r2SCAN gives tetragonal Zn$_2$FeSc$_3$ (P4/mmm, #123) a spontaneous magnetization of 0.093 T and a spin polarization at E$_F$ of -31 %.
r2SCAN gives triclinic Pt$_3$Ni$_2$ (P$\bar{1}$, #2) a spontaneous magnetization of 0.49 T and a spin polarization at E$_F$ of -58 %.
r2SCAN+U predicts that monoclinic AmCoO$_3$ (C2/m, #12) has a spontaneous magnetization of 1.24 T.
r2SCAN gives cubic Ni$_{20}$Fe$_3$B$_6$ (Fm$\bar{3}$m, #225) a spontaneous magnetization of 0.61 T and a spin polarization at E$_F$ of -16 %.
r2SCAN gives HfCrCo (Amm2) a spontaneous magnetization of 0.56 T and a spin polarization at E$_F$ of 2 %.
r2SCAN gives cubic SnInTi$_6$ (Pm$\bar{3}$, #200) a spontaneous magnetization of 0.55 T and a spin polarization at E$_F$ of 18 %.
r2SCAN gives tetragonal Ni$_7$GeP$_2$ (I4/mmm, #139) a spontaneous magnetization of 0.055 T and a spin polarization at E$_F$ of 11 %.
r2SCAN+U+rVV10 gives rhombohedral CrCo$_2$KCl$_8$ (R$\bar{3}$, #148) a spontaneous magnetization of 0.12 T.